Simulation summary

We ran SevenNet-0 (machine-learned potential) on Ba<sub>2</sub>CdO<sub>3</sub> in P-3m1 (remark: without LO-TO splitting) and found that its ω<sub>max</sub>(Γ) is 365 cm⁻¹.
We ran r2SCAN+rVV10 on La<sub>4</sub>As<sub>2</sub>PTe in P2/m and found that its DOS at E<sub>F</sub> with SOC is 0.27 per eV per atom.